Computed values

Crystal	Symmetry	Case	Theory	Remark	Result
BaLu$_2$CuO$_5$	Pnma	-	r2SCAN+U	-	quadrupole coupling size (Cu) 69.9 MHz; highest NQR line (Cu) 34.9 MHz
C$_{16}$H$_{14}$FeN$_6$S$_4$(011) surface	P$\bar{1}$	S termination above C, H, HS, H, N, C, C$_2$H, H, N and C$_4$H	r2SCAN+rVV10	-	filled surface states above valence top 0.23 eV; empty surface states below conduction bottom 0.16 eV; tensile surface stress averaged over directions 0.1 N/m
Ba$_3$Sm$_4$O$_9$	R$\bar{3}$c	-	r2SCANh	4f levels left out	calculated least direct gap 5.04 eV; calculated band gap with spin-orbit coupling 4.94 eV
CaCr$_2$O$_6$	C2/m	-	r2SCAN+SOC	-	net magnetic moment 0.22 μB per atom
SrHf$_x$Ti$_{1-x}$O$_3$ (x = 0.25)/K$_x$Ag$_{1-x}$NbO$_3$ (x = 0.5), coherently strained to (001)-oriented K$_{0.5}$Ag$_{0.5}$NbO$_3$	-	-	a dielectric-dependent hybrid+SOC	this method failed a lab check: barrier for electrons	electron barrier from the first layer into the second -0.582 eV
Na$_2$PdF$_5$	C2/m	-	r²SCAN	-	formation energy -2.28 eV per atom
In$_2$CrNpO$_8$	Cmmm	-	r²SCAN	-	electron mass (along c) 16 m_e; electron mass (along b) 38 m_e; electron mass (along a) 39 m_e
Ca$_4$Ag$_5$Zn$_2$	P2/m	-	r²SCAN	-	electrons per atom (filled shells, Ag 4d) 9.9; band centre from the Fermi level (filled shells, Ag 4d) -5.10 eV; electrons per atom (filled shells, Zn 3d) 10; band centre from the Fermi level (filled shells, Zn 3d) -7.57 eV